First-principles data

| Crystal | Symmetry | Case | expt. | Theory | Electronic heat capacity coefficient γ [mJ/(mol K²)] |
|---|---|---|---|---|---|
| RhIn2 | I4/mcm | (101) surface, 6.4 Å film | - | PBEsol+DMFT | 6.249 |
| A15 niobium-germanium (Nb3Ge) | - | -1.5% biaxial strain in the (111) plane | unstrained Nb3Ge (Pm-3n): Sommerfeld coefficient = 30 mJ/(mol K²) (crystalline, heat capacity) | PBEsol+DMFT | 15.972 |
| Ti2ZnO | Cmcm | - | - | PBEsol+DMFT | 10.704 |
| Al1 Ni1 Zn1 | Imma | - | - | PBEsol+DMFT | 2.310 |
| TaCo2Ni | I-4m2 | - | - | PBEsol+DMFT | 36.484 |
| AgCuNiSn | Pmmm | on the lattice of AgCuPdSn | - | PBEsol+DMFT | 6.324 |
| Mo2 V3 | I4/mmm | on the lattice of Ti3Mo2 | - | PBEsol+DMFT | 16.505 |
| LiIrNiGa | F-43m | - | - | PBEsol+DMFT | 4.128 |
| Fe4 Si2 Zr1 | P4_2/mnm | - | - | PBEsol+DMFT | 56.847 |
| Al1 Fe1 Mn1 V1 | F-43m | - | - | PBEsol+DMFT | 16.736 |
| TiV2SnS8 | P2/m | - | - | PBEsol+DMFT | 50.47 |
| ε-tricobalt nitride (Co3N) | - | +1.6% biaxial strain in the (10-10) plane | - | PBEsol+DMFT | 42.72 |
| manganese monosilicide (MnSi) | Pm-3m | - | MnSi (P213): Sommerfeld coefficient = 36 mJ/(mol K²) (from C/T extrapolated to 0 K) | PBEsol+DMFT | 6.236 |
| Fe3 Mn2 Pd2 | I4mm | on the lattice of Mn2Fe3Ni2 | - | PBEsol+DMFT | 49.728 |
| Co1 Ni3 Sn6 Y1 | Cm | -1% biaxial strain in the (001) plane | - | PBEsol+DMFT | 19.39 |
| NiRh3Ag2Cu6 | I4mm | - | - | PBEsol+DMFT | 57.96 |
| Cu1 Ni1 Rh1 Zr1 | Pmmm | - | - | PBEsol+DMFT | 2.976 |
| MnNi3Te2Se2 | Cmm2 | - | - | PBEsol+DMFT | 12.208 |
| TiNb2In | P42/mmc | - | - | PBEsol+DMFT | 15.580 |
| MoIr2Al | P4/mmm | - | - | PBEsol+DMFT | 2.996 |
| Al1 In2 Pd1 Pt2 Ti3 | Amm2 | - | - | PBEsol+DMFT | 14.139 |
| niobium diselenide (NbSe2) | P6_3mc | - | NbSe2 (P63/mmc): Sommerfeld coefficient = 20.49 mJ/(mol K²) | PBEsol+DMFT | 5.097 |
| iron monoaluminide (FeAl) | Pm-3m | +1.6% biaxial strain in the (111) plane, other dimensions held | - | PBEsol+DMFT | 11.942 |
| N1 Ni8(111) surface | Fm-3m | 8.2 Å film | - | PBEsol+DMFT | 115.29 |
| Co2 Cu2 Ni3(100) surface | I4mm | 4.9 Å film | - | PBEsol+DMFT | 178.36 |
| Co5 Fe2 Ni2 Si1 | P4/mmm | - | - | PBEsol+DMFT | 95.48 |
| Ni3PdC | Pm-3m | - | - | PBEsol+DMFT | 20.920 |
| Co1 P2 Ru1 Sc1 | I-4m2 | - | - | PBEsol+DMFT | 6.240 |
| Co1 Rh4 Ru3 | Amm2 | - | - | PBEsol+DMFT | 38.680 |
| Mo1 N6 Sc5 | C2/m | - | - | PBEsol+DMFT | 24.95 |
| Ge1 Si1 Ti1 | Imm2 | - | - | PBEsol+DMFT | 3.855 |
| Al6 La1 Lu1 Mn2 | Fm-3m | - | - | PBEsol+DMFT | 10.68 |